Calculated properties

[r2SCAN+rVV10] alpha-SnSe: unit cell volume (Z = 4) = 217.3 Å³, volume per atom = 27.16 Å³
[rev-vdW-DF2] TaHfS2Se2 in P-6m2: unit cell volume = 131.5 Å³, number of atoms in the cell = 6
[r2SCAN+rVV10] Cd2GeI6 in R-3m: unit cell volume (hexagonal axes, Z = 3) = 967.4 Å³
[GGA-PBEsol] MgZn2Te3 in Cm: unit cell volume (24 atoms) = 713.0 Å³, volume per atom = 29.71 Å³
[r2SCAN+rVV10] Ra3Lu4O9 in R-3: unit cell volume (hexagonal axes, Z = 3) = 786.7 Å³
[r2SCAN+rVV10] SrAg4 in I4/mmm: unit cell volume = 218.0 Å³, number of formula units Z = 2
[r²SCAN] In2Al in P4/nmm: unit cell volume = 1802 Å³, number of formula units Z = 26
[HSE] Ni2V2O7 in C2/c: unit cell volume (44 atoms) = 583.4 Å³
[GAM] CsRb4AgO2Te in P4/mmm: unit cell volume (Z = 1) = 340.4 Å³
[GGA-PBEsol] SiAl2 in P6222: unit cell volume = 140.1 Å³, number of atoms in the cell = 9
[SevenNet-0+D3(BJ) (machine-learned potential)] Ge2SiN4 in Imma: unit cell volume = 265.3 Å³, number of formula units Z = 4
[PET-OMat-S (machine-learned potential)] Ti12AlCd3P2 in P-6: unit cell volume (Z = 1) = 311.1 Å³
[r²SCAN] Sn2ClF3 in P213: unit cell volume = 479.8 Å³, number of atoms in the cell = 24
[HSE] WV2Cr in P4mm: unit cell volume (Z = 1) = 52.86 Å³
[PET-OMAD-S (machine-learned potential)] Zn7MgSe7Te in P3m1: unit cell volume = 376.4 Å³, number of atoms in the cell = 16, volume per atom = 23.53 Å³
[RPBE] rutile TiO2: unit cell volume (6 atoms) = 65.63 Å³
[DFT-LDA] MgIn2GeO6 in P-6m2: unit cell volume (Z = 1) = 115.1 Å³
[GGA-PBEsol] Mg4PbGe in P4/mmm: unit cell volume = 143.3 Å³, number of atoms in the cell = 6
[PBE+D3(BJ)] NaLaBiI in P4/mmm: unit cell volume = 139.2 Å³, number of formula units Z = 1
[PET-OMAD-S (machine-learned potential)] RbKF2 in P4/mmm: unit cell volume (4 atoms) = 82.26 Å³
[GGA-PBEsol] Na4Li4HfTiO8 in P-1: unit cell volume = 205.0 Å³, number of formula units Z = 1, volume per atom = 11.39 Å³
[r²SCAN] LiPtSb in F-43m: unit cell volume = 231.2 Å³, number of atoms in the cell = 12
[RPBE+D3] Ga2AlInN2As2 in P3m1: unit cell volume = 146.3 Å³, number of formula units Z = 1
[r2SCAN+D4] Sb2Te3 in C2/m: unit cell volume = 676.0 Å³, number of formula units Z = 4
[SevenNet-0 (machine-learned potential)] Zr3GeO in Cmcm: unit cell volume = 337.2 Å³, number of atoms in the cell = 20
[r2SCAN+rVV10] Sc4Se3S in Cmmm: unit cell volume = 312.6 Å³, number of atoms in the cell = 16
[GGA-PBEsol] Cd4MgZnSe2Te4 in P3m1: unit cell volume (Z = 1) = 366.1 Å³, volume per atom = 30.51 Å³
[r²SCAN] BeZrIrAl in P-42m: unit cell volume (16 atoms) = 242.8 Å³, volume per atom = 15.17 Å³
[r²SCAN] ScIr2 in P63/mmc: unit cell volume (Z = 4) = 198.1 Å³
[rev-vdW-DF2] In2ZrBr6 in R-3: unit cell volume (hexagonal axes, Z = 3) = 869.2 Å³
[r2SCAN+D4] Ag2BiTeI3 in Amm2: unit cell volume = 492.8 Å³, number of formula units Z = 2
[rev-vdW-DF2] Pb2SSe in P4/nmm: unit cell volume = 223.5 Å³, number of formula units Z = 2